Calculated properties

- Hg-1212 (Ba2CaCu2HgO6): r²SCAN E_form -1.89 eV per atom